DFT results

compound  symmetry  theory  result
YZrCo2  P4/mmm  DFT-r2SCAN  cell volume 71.36 Å³; number of atoms in the cell 4; volume per atom 17.84 Å³
stannite-type Cu2FeGeSe4  -  DFT-r2SCAN  conventional cell volume 346.2 Å³; number of atoms in the cell 16
tetragonal PuMgSb2  P4/nmm  DFT-r2SCAN  cell volume (Z = 2) 213.8 Å³
M'-GdTaO4  -  DFT-PBEsol  unit cell volume 149.1 Å³; number of atoms in the cell 12
orthorhombic UMn2P2  Pnma  DFT-r2SCAN  unit cell volume 348.4 Å³; number of atoms in the cell 20
Hf2SnSe6  P-3m1  rVV10  unit cell volume 236.7 Å³; number of atoms in the cell 9
trigonal VMo2  P-3m1  SCAN  volume of the conventional unit cell 44.23 Å³; number of atoms in the cell 3
tetragonal CaMnSi  P4/nmm  DFT-r2SCAN  volume of the unit cell 124.4 Å³; number of atoms in the cell 6; volume per atom 20.73 Å³